Calculated properties

## Rb2MgHgF6 (space group Fm-3m)
GGA-PBEsol results
remark: doubtful
hole mass (harmonic mean over directions): 3.995 m_e

## MnInGaTe4 (space group #82)
r²SCAN results
remark: not the ground state
hole mass (harmonic mean over directions): 0.263 m_e
shear modulus (Hill average): 15.85 GPa
Young's modulus (Hill average): 40.14 GPa
elastic constant C11: 42.07 GPa
elastic constant C12: 23.24 GPa
elastic constant C13: 21.17 GPa

## FrKAg2Te2 (space group #164)
HSE results
hole mass (harmonic mean over directions): 0.213 m_e

## CaSnO3 (space group #127), with the lattice vectors of CaZrO3
r²SCAN results
hole mass (harmonic mean over directions): 1.069 m_e
median energy of the optical transitions: 8.593 eV

## InGaZnO4 (space group R3m), +3% biaxial strain in the (11-20) plane
r²SCAN results
remark: doubtful
hole mass (harmonic mean over directions): 1.169 m_e

## AgAl3P2Se2 (space group #115), with the lattice vectors of AgAl3As2Se2
HLE17 results
remark: doubtful
hole mass (harmonic mean over directions): 0.747 m_e

## C4H9N5 (space group C2/c), -1.5% biaxial strain in the (001) plane
rVV10 results
remark: doubtful
hole mass (harmonic mean over directions): 3.746 m_e

## SrAl2O4 (space group #40)
r2SCAN+rVV10 results
remark: doubtful
hole mass (harmonic mean over directions): 1.934 m_e

## BaPtF6 (space group #166)
revTPSS results
remark: doubtful
hole mass (harmonic mean over directions): 6.317 m_e

## ZrGe2O6 (space group P-31m)
WC results
hole mass (harmonic mean over directions): 1.953 m_e

## ScAl6GaP8 (space group P3m1)
WC results
hole mass (harmonic mean over directions): 0.421 m_e

## MnN2S2 (space group #164)
r2SCAN+rVV10 results
hole mass (harmonic mean over directions): 0.894 m_e
largest spin moment on one atom: 3.158 μB

## Sr6Te3S2Se (space group #5)
GGA-PBEsol results
hole mass (harmonic mean over directions): 0.411 m_e
shear modulus (Hill average): 25.94 GPa
Young's modulus (Hill average): 64.28 GPa
highest zone-centre vibration of the computed cell: 205.9 cm⁻¹
energy of mixing from Sr6S5Se and Sr6Te5Se in the C2/m structure: 35.49 meV/atom
Poisson's ratio (Hill average): 0.239

## Sc2ZnO4 (space group R3m)
r2SCAN+D3(BJ)-ATM results
hole mass (harmonic mean over directions): 1.120 m_e

## ordered SnSe0.5Te0.5, two-dimensional crystal, biaxially strained in plane by +2.4%
GGA-PBEsol results
hole mass (harmonic mean over directions): 0.108 m_e
energy relative to the unstrained cell: 9.562 meV/atom
mean in-plane stress, positive in tension: 2.728 N/m

## ZrGeSi4N8 (space group #82)
r²SCAN results
remark: doubtful
hole mass (harmonic mean over directions): 1.967 m_e